Calculated properties

Within r2SCAN with HSE06 band edges, Zn at the Ga position in hexagonal Ga2S3 (at (0.01, 0.33, 0), Wyckoff 6a) (remark: further charges may be stable) is found to have a ZPL position for electron capture by a center of charge 0 of 2.13 eV, a dFC (electron capture, initial charge state 0) of 0.42 eV, an avg. phonon energy (e⁻ capture at q = 0) of 33 meV, a HR factor S, lower limit (e⁻ capture, charge state 0) of 12.5, a classical CC-diagram barrier to nonradiative electron trapping by a defect of charge 0 of 1.77 eV and a photoluminescence peak energy for radiative recombination of a conduction-band electron with the defect in charge state 0 of 1.72 eV.
a-Se-Ge-Si (29 at.% Ge and 20 at.% Si, balance Se) was studied in a learned potential, where its mass per unit volume equals 3.908 g/cc, its atomic number density equals 35.149 atoms/nm³ and its mean coordination number (MCN) equals 2.977.
tetragonal Co2 F6 Ni1 (P4_2/mnm) (temperature: 600 K) was studied in r2SCAN+U, where its median mean free path (MFP) of heat-conducting phonons equals 9.3 nm, its median heat-carrier speed equals 3.0 km s⁻¹ and its τ_median of heat-conducting phonons equals 2.7 ps.
Within PBEsol+DMFT, Mn at the Al position (site 1 of 2) in D022 VAl3 (I4/mmm) (3.7% Mn-doped) is found to have a largest local d moment surviving at long times in the paramagnet of 3.306 μB and a largest unscreened (instantaneous) d-shell local moment of 3.489 μB.